Computed values

We ran MACE-MPA-0 (machine-learned potential) on Al$_{2}$CO in P$\bar{4}$m2, #115 and found that its frequency of the lowest Γ-point optical mode (negative values denote imaginary frequencies) is 282.1 1/cm.

When La$_{2}$PdCu in P4/mmm, #123 is calculated with GGA-PBEsol, the frequency of the lowest Γ-point optical mode (negative values denote imaginary frequencies) is 49.46 1/cm.